Computed values

Formula; Space group; Case; Method; Remark; Result
USb; Pm-3m; -; r2SCAN+rVV10; -; "CIE L* 76; CIELAB a* -3; b* (CIELAB color) 6; CIELAB chroma 7"
MgLa2Sr; Immm; -; r2SCAN; -; "plasma frequency ωp 2.78 eV; root-mean-square Fermi velocity 3.30 ×10⁵ m/s; ρ0λ product 22.9 ×10⁻¹⁶ Ω m²; minimum plasma frequency 2.36 eV; maximum plasma frequency 3.35 eV; product of bulk resistivity and mean free path (ρ0λ) along the optimal axis 17.2 ×10⁻¹⁶ Ω m²"
natisite-type TiLi2GeO5; -; -; r2SCAN; -; effective mass of electrons 3.70 m_e
MgRh2In; Fm-3m; -; HSE06; -; wavenumber of the lowest-lying optical phonon at the Brillouin zone centre (negative if imaginary) 175.2 1/cm
Nb3Ta2C2N3; P3m1; neutral niobium vacancy defect (VNb) (site 2 of 3), 40-atom simulation cell, with respect to the elemental phases; HSE06; doubtful: it includes the strain energy of another functional's geometry; energy of formation 4.4 eV
RhGeTe3; R-3; fluorine substitutional on tellurium (FTe); r2SCAN+rVV10 with HSE06 band edges; further charges may be stable; "zero-phonon energy for electron capture at a centre of charge 0 0.30 eV; lattice reorganization energy λ (e⁻ capture, initial q = 0) 0.34 eV"
Zn2LuNaF8; I422; -; r2SCAN; -; "mh (∥ ab) 5.4 m_e; hole mass parallel to the c-axis 1.3 m_e"
C10H6N2O4S2; P21/c; -; r2SCAN+rVV10; -; "modulus of the sulfur nuclear quadrupole coupling e²Qq/h 37.4 MHz; highest S NQR frequency 20.6 MHz"
NbTiCAs; P63mc; -; PET-MAD-S 1.6 (machine-learned potential); -; wavenumber of the lowest-lying optical phonon at the Brillouin zone centre (negative if imaginary) 108.2 1/cm
BaIr4As12; Im-3; -; r2SCAN; -; "Ba-5d N(EF) per eV per Ba atom 0.48; Ir-5d N(EF) per eV per Ir atom 0.67; As-4s N(EF) per eV per As atom 0.14; As-4p N(EF) per eV per As atom 0.33"
CuMgSe2O6; C2/m; -; r2SCAN; -; effective mass of electrons 7.60 m_e
Ti8SiC3; R-3m; -; r2SCAN+rVV10; -; ΔEf -0.5 eV atom⁻¹
TaNb5N3; Cm; -; PBEsol; -; "DOS within ~0.2 eV of EF 0.384 states/eV per atom; G_Hill 142.0 GPa; Young's modulus E in the Hill approximation 364.6 GPa; ν_VRH 0.284; aggregate compressional wave velocity VP 6.992 km/s; polycrystalline transverse sound velocity 3.841 km/s"
Pt2SrGe2; P4/nmm; -; r2SCAN; -; "absorptive part of the interband relative permittivity at 3 eV 6.5; absorptive part of the interband relative permittivity at 5 eV 5.9"
ordered Ba2NBr0.5Cl0.5; R-3m; -; r2SCAN+rVV10; -; "shortest Ba–N distance 2.78 Å; shortest Ba–Cl distance 3.31 Å; shortest Ba–Br distance 3.43 Å"
Al4Co3; R3m; (11-20) surface, 4.1 Å slab; r2SCAN; -; magnetic moment 0.8 μ_B/atom